{"compound": "CdPo", "space_group": "P6_3mc, No. 186", "method": "G0W0 from HSE06 with spin-orbit coupling", "E_inv (G0W0, negative for inverted bands) [eV]": -0.67, "G₀W₀ margin of the topological class [eV]": 0.03}